| crystal | symmetry | theory | Pugh ratio (K/G) | longitudinal wave speed cL [km/s] | transverse wave speed cT [km/s] | average speed of sound [km/s] | T_Debye [K] | κL,min [W m⁻¹ K⁻¹] |
|---|---|---|---|---|---|---|---|---|
| tetragonal Zr3Pd4Sb4 | I-42m, no. 121 | r2SCAN | 2.42 | 4.70 | 2.42 | 2.71 | 284 | 0.66 |